{"formula": "orthorhombic Ag2HgSnSe2S2", "sg": "Fmm2, orthorhombic", "case": "electron transport", "xc": "r²SCAN + spin-orbit coupling", "remark": "The undoped crystal's own electrons and holes change the coefficient by 10 μV/K or more up to 10¹⁸ per cm³ at 300 K, up to 10¹⁹ at 600 K and up to 10¹⁹ at 900 K, and the second set's often at heavier doping and lower temperature too. Those values hang on the gap, and on giving electrons and holes the same relaxation time. r2SCAN usually makes a gap too narrow. HSE06 gives these bands a gap of 0.59 eV", "highest power factor over relaxation time (300 K) [×10¹⁰ W/(m K² s)]": 0.65, "highest power factor over relaxation time (600 K) [×10¹⁰ W/(m K² s)]": 2.4, "highest power factor over relaxation time (900 K) [×10¹⁰ W/(m K² s)]": 5.6}